Q: What does r2SCAN meta-GGA give for Na3LiB4C4 [P-6m2]?
A: The unit-cell volume is 109.3 Å³ and the number of formula units Z is 1.

Q: What does HSE12s give for kesterite CZSiS [I-4, No. 82]?
A: The unit-cell volume is 295.1 Å³, the number of atoms in the cell is 16 and the volume per atom is 18.44 Å³.

Task: estimate the r2SCAN+rVV10 result for Sc2CSe [P63/mmc, No. 194].
Answer: unit-cell volume (8 atoms) 129.9 Å³ and volume per atom 16.24 Å³

Task: estimate the r2SCAN+U+rVV10 result for Na3Tl3MnCl8 [R-3m, No. 166].
Answer: unit-cell volume (hexagonal axes) 1225 Å³ and number of formula units Z 3

Q: What does DFT-LDA give for Pb3ZrTi2O9 [Cmmm]?
A: The unit-cell volume is 377.3 Å³ and the number of atoms in the cell is 30.

Q: What does SevenNet-0 (machine-learned potential) give for CaLaGeSn [C2, No. 5]?
A: The unit-cell volume is 232.7 Å³, the number of atoms in the cell is 8 and the volume per atom is 29.09 Å³.

Task: estimate the r2SCAN+rVV10 result for GdSeCl [Pmmn, No. 59].
Answer: unit-cell volume 175.1 Å³ and number of formula units Z 2

Task: estimate the r2SCAN meta-GGA result for Sr2NiWO6 [I4/m].
Answer: unit-cell volume (20 atoms) 245.5 Å³

Q: What does PET-OMat-S (machine-learned potential) give for Sc2HfIn [P4/mmm, No. 123]?
A: The unit-cell volume is 91.81 Å³ and the number of atoms in the cell is 4.

Q: What does r2SCAN+rVV10 give for Co2Te [Cmcm, No. 63]?
A: The unit-cell volume (Z = 4) is 215.2 Å³.

Task: estimate the DFT-LDA result for AlAg2InO4 [P-3m1].
Answer: unit-cell volume (8 atoms) 99.64 Å³ and volume per atom 12.46 Å³

Task: estimate the DFT (PBEsol) result for Ba6VSiO10 [I-42m, No. 121].
Answer: unit-cell volume (36 atoms) 608.5 Å³

Task: estimate the r2SCAN+U+rVV10 result for CsNaMn2Br6 [C2/c, No. 15].
Answer: unit-cell volume (40 atoms) 1360 Å³

Q: What does SevenNet-l3i5 (machine-learned potential) give for IrRh4Al5 [P4/mmm, No. 123]?
A: The unit-cell volume is 136.6 Å³ and the number of formula units Z is 1.

Task: estimate the PBEsol0 result for Be2SnSiAs4 [I-4, No. 82].
Answer: unit-cell volume 319.3 Å³ and number of formula units Z 2

Task: estimate the DFT (PBEsol) result for HgAlTlSnBr4 [Cm, No. 8].
Answer: unit-cell volume 484.4 Å³, number of atoms in the cell 16 and volume per atom 30.28 Å³

Task: estimate the r2SCAN-L result for CaAgBi [F-43m, No. 216].
Answer: unit-cell volume (Z = 4) 335.7 Å³

Task: estimate the r2SCAN+rVV10 result for Dion–Jacobson rubidium lanthanum tantalate.
Answer: unit-cell volume 166.5 Å³ and number of atoms in the cell 11

Q: What does DFT (PBEsol) give for Pb4CdHgS4Se2 [P1, No. 1]?
A: The unit-cell volume is 309.7 Å³ and the number of formula units Z is 1.

Q: What does TM give for RbK2Ag3C6 [C2/m, No. 12]?
A: The unit-cell volume is 579.4 Å³, the number of formula units Z is 2 and the volume per atom is 24.14 Å³.

Task: estimate the DFT (PBEsol) result for Al2NP [R3m, No. 160].
Answer: unit-cell volume (hexagonal axes, Z = 3) 179.4 Å³

Q: What does SOGGA give for Ti2V3C4 [C2/m, No. 12]?
A: The unit-cell volume (18 atoms) is 179.7 Å³ and the volume per atom is 9.982 Å³.

Q: What does r2SCAN+U give for GdYBi22Cu8O48 [C2]?
A: The unit-cell volume is 2355 Å³ and the number of formula units Z is 2.

Q: What does r2SCAN meta-GGA give for Hg3Au2S4 [I222]?
A: The unit-cell volume (Z = 2) is 459.7 Å³.

Q: What does r2SCANh give for strontium tellurate [Pbcn, No. 60]?
A: The unit-cell volume is 367.4 Å³ and the number of formula units Z is 4.

Task: estimate the r2SCAN+U result for cadmium thiogallate (CdGa2S4).
Answer: unit-cell volume 319.8 Å³, number of formula units Z 2 and volume per atom 22.84 Å³

Q: What does MACE-MPA-0 (machine-learned potential) give for RuCo4 [C2/m, No. 12]?
A: The unit-cell volume is 116.2 Å³ and the number of atoms in the cell is 10.

Task: estimate the PET-MAD-S 1.6 (machine-learned potential) result for Pb2SSe [R-3m, No. 166].
Answer: unit-cell volume (hexagonal axes) 337.5 Å³, number of formula units Z 3 and volume per atom 28.13 Å³

Q: What does r2SCAN meta-GGA give for Sn2CGe [P63mc, No. 186]?
A: The unit-cell volume is 176.2 Å³, the number of formula units Z is 2 and the volume per atom is 22.02 Å³.

Task: estimate the mBEEF result for Ba3GeS5 [P-43m, No. 215].
Answer: unit-cell volume (9 atoms) 291.6 Å³ and volume per atom 32.40 Å³

Task: estimate the DFT-LDA result for disodium diselenide [C2/m, No. 12].
Answer: unit-cell volume (8 atoms) 181.1 Å³

Task: estimate the GAM result for Rb2PdF3Br [Amm2, No. 38].
Answer: unit-cell volume 333.2 Å³ and number of atoms in the cell 14